DFT results

formula & symmetry & functional & remark & result \\
\hline
HfCuGa & P63/mmc & DFT-LDA & - & unit cell volume (6 atoms) 91.78 Å³ \\
trigonal Hg$_3$Zn$_5$S$_6$Te$_2$ & P3m1 & HSE06 hybrid DFT & - & unit cell volume 389.5 Å³; number of formula units Z 1 \\
BiSbSe3 & R3m & vdW-DF-cx & - & unit cell volume (hexagonal axes) 400.2 Å³; number of atoms in the cell 15; volume per atom 26.68 Å³ \\
tetragonal ScPb$_2$BiO$_6$ & P4/mmm & GGA-PBEsol & - & unit cell volume 140.9 Å³; number of atoms in the cell 10; volume per atom 14.09 Å³ \\
Ag10PtAu & Fmmm & PET-OMat-S (machine-learned potential) & - & unit cell volume 842.4 Å³; number of atoms in the cell 48 \\
tetragonal Ti$_3$RuRh$_2$ & P4/mmm & r2SCAN meta-GGA & - & unit cell volume 87.71 Å³; number of atoms in the cell 6 \\
cubic WMo$_2$Cr & F$\bar{4}$3m & LAK & - & unit cell volume (16 atoms) 243.1 Å³ \\
tetragonal CrNi$_2$Ga & P4/mmm & r2SCAN meta-GGA & - & unit cell volume 48.54 Å³; number of formula units Z 1; volume per atom 12.13 Å³ \\
Nb2BiS6 & C2/m & GGA-PBEsol & - & unit cell volume (18 atoms) 407.5 Å³ \\
PbSn5Te6 & C2/m & GGA-PBEsol & - & unit cell volume (Z = 2) 750.4 Å³; volume per atom 31.27 Å³ \\
tetragonal Pt$_2$Pd$_3$ & I4/mmm & MACE-MPA-0 (machine-learned potential) & - & unit cell volume (10 atoms) 154.5 Å³; volume per atom 15.45 Å³ \\
orthorhombic Zn$_2$Hg$_2$SeTe$_3$ & Pmm2 & N12 & - & unit cell volume 241.1 Å³; number of formula units Z 1 \\
Ba2Zr2AsP & Imma & HSE06 hybrid DFT & - & unit cell volume 781.2 Å³; number of formula units Z 4 \\
hexagonal CaAuBi & P6$_3$mc & PET-MAD-S 1.6 (machine-learned potential) & - & unit cell volume 157.4 Å³; number of formula units Z 2; volume per atom 26.24 Å³ \\
hexagonal CsTaS$_3$ & P6$_3$mc & r2SCAN meta-GGA & - & unit cell volume 287.6 Å³; number of atoms in the cell 10 \\
cubic CoIn & Pm$\bar{3}$m & HSE06 hybrid DFT & doubtful & unit cell volume 34.39 Å³; number of atoms in the cell 2 \\
orthorhombic PtCo$_3$ & Fmmm & r2SCAN meta-GGA & - & unit cell volume 194.2 Å³; number of atoms in the cell 16 \\
cubic Na$_2$Au$_6$In$_5$ & Pm$\bar{3}$ & r2SCAN meta-GGA & - & unit cell volume 815.9 Å³; number of formula units Z 3 \\
trigonal Li$_2$CrCl$_6$ & P312 & r2SCAN+rVV10 & - & unit cell volume 175.9 Å³; number of atoms in the cell 9 \\
tetragonal BaLa$_2$O$_2$ & I4/mmm & r2SCAN meta-GGA & - & unit cell volume (10 atoms) 339.5 Å³ \\
monoclinic ordered AgAlSe$_{0.5}$S$_{1.5}$ & C2 & r2SCAN meta-GGA & - & unit cell volume (16 atoms) 352.2 Å³ \\
orthorhombic Mg$_2$LiCd$_3$Cu$_2$ & C222 & vdW-DF-C09 & - & unit cell volume (16 atoms) 270.4 Å³ \\
NaCu2Te2 & P-3m1 & optB86b-vdW & - & unit cell volume 117.2 Å³; number of formula units Z 1 \\
monoclinic MgNi$_5$As$_2$ & C2/m & GGA-PBEsol & - & unit cell volume (Z = 2) 208.2 Å³ \\